Calculations on tetragonal LaSnO (P4/nmm) with r2SCAN+rVV10 yield a unit cell volume (Z = 2) of 138.7 Å³.
With rVV10, we obtain for trigonal PtSSe (P-3m1) a unit cell volume (Z = 2) of 123.2 Å³.